Simulation summary

With DFT-r2SCAN, we obtain for Ba2Rh2Si5Ge (#38) an average nearest-neighbor distance around Si (CN = 4) of 2.542 Å.